{"compound": "fluorite-type cobalt(II) fluoride", "system": "(331) surface plane, terminated by a half layer of F, with a half layer of Co, a half layer of F and F beneath, from the bulk band edges", "method": "r²SCAN+U", "surface EA [eV]": 2.61}